Calculated properties

Formula	Space group	Theory	Result
LiBiO3	R-3c	GGA-PBEsol	cell volume (hexagonal axes) 359.8 Å³; number of formula units Z 6
InRuO4	P21/c	r2SCAN+rVV10	cell volume 139.4 Å³; number of formula units Z 2
Ga5AlAs5Bi	P3m1	optB88-vdW	cell volume (12 atoms) 307.2 Å³
LiCa2Mn2P3	P63/mmc	r²SCAN	cell volume 313.9 Å³; number of formula units Z 2
SrGeO3	R32	r²SCAN	cell volume (hexagonal axes, Z = 6) 380.4 Å³; volume per atom 12.68 Å³
Pd3AgAu3	P63/m	r²SCAN	cell volume (14 atoms) 229.2 Å³; volume per atom 16.37 Å³
NiAuO2(NO3)	Pbca	r2SCAN+rVV10	cell volume 766.7 Å³; number of formula units Z 8; volume per atom 11.98 Å³
In2Y6Ga3Si	I4mm	r²SCAN	cell volume 569.9 Å³; number of formula units Z 2
ScAu2	I4/mmm	LDA	cell volume 102.7 Å³; number of atoms in the cell 6
In4GaAs2Sb3	I-4m2	r²SCAN	cell volume 623.1 Å³; number of formula units Z 2
HgZn2S3	P3m1	Stillinger-Weber (force field)	cell volume (Z = 1) 128.9 Å³
RbY21Ni14Si14Cl14	P-6	r2SCAN+rVV10	cell volume 1484 Å³; number of atoms in the cell 64